Simulation summary

1. Pd4CoNi (space group P4/nmm): DFT-PBEsol D<sub>calc</sub> 11.29 g cm⁻³, mean nearest-neighbour distance 2.577 Å, cell length a 2.691 Å, unit-cell edge length c 22.07 Å, mean nearest-neighbour (NN) distance of palladium for a coordination number of 12 2.686 Å
2. tetragonal LaZnIn<sub>3</sub> (space group I-4m2): DFT-r2SCAN DOS at the Fermi level 0.28 per eV per atom
3. tetragonal Sc<sub>3</sub>Mg<sub>4</sub>Ag (space group P4/mmm): DFT-r2SCAN Sc 3d contribution to N(E<sub>F</sub>) in states per eV per Sc atom 1.28, Ag 4d contribution to N(E<sub>F</sub>) in states per eV per Ag atom 0.027
4. α-CoI2 (space group P-3m1): LAK ΔH<sub>f</sub> -0.30 eV atom⁻¹ [experiment: formation enthalpy = -88.7 kJ/mol (298 K)]
5. tetragonal Ca<sub>2</sub>GeB<sub>2</sub>O<sub>7</sub> (space group P-42<sub>1</sub>m): DFT-r2SCAN shortest B–O distance 1.38 Å, shortest Ge–O distance 1.75 Å, shortest Ca–O distance 2.34 Å
6. monoclinic TlMnGaSe<sub>3</sub> (space group P2<sub>1</sub>/m): r2SCAN+rVV10 electron occupation of the 6s subshell per thallium atom 1.9, centroid of the occupied Tl 6s PDOS (E<sub>VBM</sub> = 0) -5.25 eV, electron occupation of the 6p subshell per thallium atom 1.0, electron occupation of the 3d subshell per manganese atom 5.3, centroid of the occupied Mn 3d PDOS (E<sub>VBM</sub> = 0) -3.15 eV, electron occupation of the 4s subshell per gallium atom 1.1
7. rhombohedral Ni<sub>2</sub>RuPdAl<sub>4</sub> (space group R-3m): DFT-r2SCAN interband contribution to ε<sub>2</sub> at 3 eV 7.9, interband contribution to ε<sub>2</sub> at 5 eV 7.0
8. triclinic C<sub>4</sub>H<sub>5</sub>NO<sub>4</sub>S (space group P-1), under biaxial strain of +1% in the (100) plane: r2SCAN+D3(BJ) (remark: doubtful) conduction-band effective mass 2.75 m0
9. tetragonal SrCa<sub>4</sub>Te<sub>5</sub> (space group I4/mmm), holes: r2SCAN+SOC Seebeck coefficient (1e+18 cm⁻³ doping, 300 K) 450 μV K⁻¹, Seebeck coefficient (1e+19 cm⁻³ doping, 300 K) 257 μV K⁻¹, Seebeck coefficient (1e+20 cm⁻³ doping, 300 K) 95 μV K⁻¹, Seebeck coefficient (1e+21 cm⁻³ doping, 300 K) 25 μV K⁻¹
10. cubic NbFe<sub>4</sub>Ru (space group F-43m): DFT-r2SCAN absorption cross section per unit volume of a small sphere in water from 400 to 700 nm 11 μm²/μm³, absorption cross section per unit volume of a small sphere in water from 700 to 1350 nm 3.4 μm²/μm³
11. monoclinic Y<sub>2</sub>Rh<sub>2</sub>Zn (space group C2/c), (100) facet, 14.3 Å thick layer: DFT-r2SCAN DOS near E<sub>F</sub> (about ±0.2 eV) 0.536 states/eV per atom
12. orthorhombic NiSbAs (space group Pmn2<sub>1</sub>): DFT-HSE06 computed band gap with SOC 0.00 eV
13. orthorhombic LaAsTe (space group Pnma), (101) facet, terminated by LaTe over Te: r2SCAN+rVV10 computed E<sub>gap</sub> at the surface 0.22 eV
14. Rb2Sc2Bi2Te (space group I4/mmm): DFT-HSE06 DOS near E<sub>F</sub> (about ±0.2 eV) 0.139 states/eV per atom
15. orthorhombic CeNiZn<sub>2</sub> (space group Cmcm): DFT-r2SCAN DOS at the Fermi level 0.87 per eV per atom
16. triclinic Li<sub>4</sub>CrW<sub>2</sub>SbO<sub>12</sub> (space group P1): r2SCAN+U electron effective mass m<sub>n</sub>* (density of states) 0.82 m0, effective density of states in the conduction band at 300 K 1.9e+19 cm^-3, energy of the next same-spin conduction band above the lowest conduction band 0.48 eV, hole mass 4.5 m0, valence-band density-of-states effective mass 6.2 m0, effective density of states for holes at T = 300 K 3.9e+20 cm^-3
17. MgNi(TeO3)2 (space group C2/c): r2SCAN+U conduction-band effective mass at 10° from [101] 2.0 m0, conduction-band effective mass at 25° from [10−1] 2.4 m0, electron effective mass along b 4.2 m0
18. ZnSe (110) [F-43m]/MgO (100) [Fm-3m] heterojunction: r2SCAN+rVV10 with HSE06 band edges valence-band offset (film minus the substrate) 0.491 eV, conduction-band offset (film minus the substrate) -3.86 eV
19. trigonal Bi<sub>2</sub>Ge<sub>2</sub>Se<sub>5</sub> (space group P-3m1), electrons: r2SCAN+SOC (remark: The undoped crystal's own electrons and holes change the coefficient by 10 μV/K or more up to 10¹⁹ per cm³ at 600 K and up to 10²⁰ at 900 K, and the second set's often at heavier doping and lower temperature too. Those values, of which some even have their sign reversed, hang on the gap, and on giving electrons and holes the same relaxation time. r2SCAN usually makes a gap too narrow. HSE06 gives these bands a gap of 0.39 eV) max. power factor/τ (Seebeck magnitude ≥ 100 μV/K, T = 300 K) 2.1 ×10¹⁰ W/(m K² s), max. power factor/τ (Seebeck magnitude ≥ 100 μV/K, T = 600 K) 6.7 ×10¹⁰ W/(m K² s)
20. Hg0.3125Zn0.375Cd0.3125S/Ge on GaAs(110): HSE06+SOC (remark: this method failed a lab check: barrier for electrons) conduction-band offset (second layer minus the first layer) 0.530 eV
21. Pt (111) [Fm-3m]/Bi<sub>2</sub>MgO<sub>6</sub> (101) [P4<sub>2</sub>/mnm] stack, fit 2: r2SCAN+rVV10 shortest film–substrate distance 1.97 Å, interface dipole (ID) -0.430 eV
22. tetragonal La<sub>4</sub>Cu<sub>4</sub>O<sub>4</sub>SeS<sub>3</sub> (space group P4mm): DFT-r2SCAN energy above hull (E<sub>hull</sub>) 1 meV per atom, cohesion energy 5.63 eV atom⁻¹, D<sub>calc</sub> 6.32 g cm⁻³
23. hexagonal Hf<sub>4</sub>SnC<sub>2</sub>Se (space group P-6m2), substitutional Br impurity at the Se site, 1 of 4 replaced: MS0 DOS near E<sub>F</sub> (about ±0.4 eV) 0.291 states/eV per atom
24. cubic MgZn<sub>3</sub>Se<sub>4</sub> (space group P-43m), holes: PBEsol on HSE06 bands+SOC ħω_max 39 meV
25. CaMoB3 (space group P21/m): DFT-r2SCAN reflectance (λ = 450 nm) 47 %, reflectance (λ = 550 nm) 50 %, reflectance (λ = 633 nm) 49 %, reflectance (λ = 650 nm) 50 %
26. orthorhombic CaS<sub>2</sub> (space group Pna2<sub>1</sub>): DFT-r2SCAN mean atomic volume 22.7 Å^3/atom
27. rhombohedral Rb<sub>3</sub>Na<sub>3</sub>CdBr<sub>8</sub> (space group R-3m): r2SCAN+rVV10 in-plane (ab) hole effective mass 3.3 m0, m*<sub>h</sub>,∥c 13 m0
28. triclinic BaSc<sub>2</sub>(SeO<sub>3</sub>)<sub>4</sub> (space group P-1): r2SCANh ΔH<sub>f</sub> -2.00 eV atom⁻¹
29. tetragonal HoB<sub>2</sub>C<sub>2</sub> (space group P4/mbm), holes: DFT-HSE06 Seebeck coefficient (1e+18 cm⁻³ doping, 300 K) -5 μV K⁻¹, Seebeck coefficient (1e+19 cm⁻³ doping, 300 K) -5 μV K⁻¹, Seebeck coefficient (1e+20 cm⁻³ doping, 300 K) -5 μV K⁻¹, Seebeck coefficient (1e+21 cm⁻³ doping, 300 K) -6 μV K⁻¹
30. Pt (110) [Fm-3m] on a ZnS (110) [F-43m] substrate: r2SCAN+rVV10 with HSE06 band edges (remark: this method failed a lab check: a barrier's change between two metals on one substrate) n-type Schottky barrier 1.30 eV, p-type Schottky barrier 2.11 eV [experiment: Pt on ZnS: Schottky barrier for electrons = 1.84 eV (300 K, n-type)]
31. tetragonal Ta<sub>2</sub>Mo (space group P4/nmm): PET-OMat-S (machine-learned potential) lowest zone-center optical phonon frequency (negative if imaginary) 66.84 cm⁻¹
32. Fe (110)/Y<sub>2</sub>O<sub>3</sub> (110) interface: r2SCAN+rVV10 (remark: this method failed a lab check: a work of adhesion's change between two substrates) ideal work of separation 1.64 J m-2, work of adhesion (limited to the metal's work of cohesion) 1.64 J m-2, Young contact angle θ<sub>Y</sub> 115 deg